First-principles data

Hole transport in Sc$_4$SeS$_5$ (C2/m) was studied in r²SCAN + spin-orbit coupling (remark: The undoped crystal's own electrons and holes change the coefficient by 10 μV/K or more up to 10¹⁹ per cm³ at 600 K and up to 10²⁰ at 900 K, and the second set's often at heavier doping and lower temperature too. Those values, of which some even have their sign reversed, hang on the gap, and on giving electrons and holes the same relaxation time. r2SCAN usually makes a gap too narrow. HSE06 gives these bands a gap of 0.95 eV), where its Seebeck coefficient at 900 K (doping 1e+18 per cm³) equals -136 μV/K, its Seebeck coefficient at 900 K (doping 1e+19 per cm³) equals -48 μV/K, its Seebeck coefficient at 900 K (doping 1e+20 per cm³) equals 281 μV/K and its Seebeck coefficient at 900 K (doping 1e+21 per cm³) equals 154 μV/K.

Na$_3$Li$_3$In$_2$F$_{12}$ (Ia-3d) was studied in r2SCAN meta-GGA, where its bulk over shear modulus equals 2.12, its longitudinal sound speed equals 4.44 km/s, its transverse sound speed equals 2.39 km/s, its mean sound speed equals 2.67 km/s, its Debye temperature equals 342 K and its minimum lattice thermal conductivity equals 0.95 W/(m K).

Within r2SCAN meta-GGA, Zn$_4$B$_6$O$_{12}$Se (I-43m) is found to have a gap slope with pressure of 37.8 meV/GPa, a calculated gap slope with log volume of -7.21 eV, a calculated least direct gap slope with log volume of -7.21 eV and a hydrostatic bulk modulus of 191 GPa.

Within r2SCAN meta-GGA, a vacancy of Si next to interstitial H in zinc-blende SiGe (F-43m) (an ordered alloy) is found to have a transition level above valence band (+1/0) of -0.02 eV, a transition level above valence band (0/-1) of 0.28 eV, a transition level above valence band (-1/-2) of 0.65 eV and a transition level above valence band (-2/-3) of 0.91 eV.

Experimentally, BeSeO4(H2O)4 (phase not stated) has a density of 2.03 g/cm³. BeSeO$_4$·4H$_2$O (Cmce) was studied in r²SCAN+rVV10, where its energy above hull equals 0.0 meV/atom, its cohesive energy equals 3.89 eV/atom and its density equals 2.10 g/cm³.

Within r²SCAN+rVV10, VS$_3$ (P2$_1$/m) is found to have a rms displacement along one axis at 0 K (V) of 0.041 Å and a rms displacement along one axis at 0 K (S) of 0.052 Å.

Within r2SCAN meta-GGA, Sc$_4$Sn$_2$N (I4/mmm) is found to have an energy of formation of -1.1 eV/atom.

Y$_2$MgCu$_3$Ge$_4$ (P-4m2) was studied in r2SCAN meta-GGA, where its mean Bader charge (Y) equals 1.73 e, its mean Bader charge (Mg) equals 1.58 e, its mean Bader charge (Cu) equals -0.40 e and its mean Bader charge (Ge) equals -0.96 e.

ScCo$_6$Si$_4$ (P-6m2) was studied in r2SCAN meta-GGA, where its states at the Fermi level per eV per atom of its element (Sc 3d) equals 0.35, its states at the Fermi level per eV per atom of its element (Co 3d) equals 0.62 and its states at the Fermi level per eV per atom of its element (Si 3p) equals 0.12.

Within r2SCAN meta-GGA, Na3PdIn2O6 (C2/m) is found to have a net moment of 0.0 μB/atom.

Nb$_3$VSn$_2$C$_2$ (P3m1) was studied in r2SCAN meta-GGA (remark: metallic, and in good metals electrons carry most of the heat), where its bulk over shear modulus equals 1.98, its longitudinal sound speed equals 5.65 km/s, its transverse sound speed equals 3.11 km/s, its mean sound speed equals 3.46 km/s, its Debye temperature equals 415 K and its minimum lattice thermal conductivity equals 1.1 W/(m K).

Within r2SCAN meta-GGA, MoTe$_2$O$_7$(010) (P2$_1$/c) (top layer O, then O, Te, O and MoO) is found to have a filled surface states above valence top of 0.41 eV and a tensile surface stress averaged over directions of 0.4 N/m.

Within r2SCAN meta-GGA, Sr4Ga3Sn (Pmm2) is found to have an elastic constant (C11) of 79.1 GPa, an elastic constant (C12) of 16.5 GPa, an elastic constant (C13) of 18.3 GPa, an elastic constant (C22) of 56.3 GPa, an elastic constant (C23) of 23.8 GPa and an elastic constant (C33) of 51.6 GPa.

Mg$_2$Sc$_6$O (Fm-3m) was studied in r2SCAN meta-GGA, where its energy of formation equals -0.7 eV/atom.

Within r2SCAN meta-GGA, LaBiFe$_2$O$_6$ (R3) is found to have a largest atomic moment of 3.79 μB, a magnetisation of 0.00 T and a lead of parallel spins over the best other order of -308 meV per magnetic atom.

Within r²SCAN+DMFT at 600 K with a fixed double counting, paramagnetic, PrMg$_2$Ni (Cmcm) (remark: 4f levels left out; 4f moments left out) is found to have a paramagnet's gap by DMFT of 0.0 eV, a mass enhancement by DMFT of 1.06, an electronic heat capacity coefficient γ by DMFT, per formula unit of 6.5 mJ/(mol K²), a largest instantaneous local moment along one axis by DMFT of 0.90 μB and a paramagnet's largest lasting local moment along one axis by DMFT of 0.02 μB.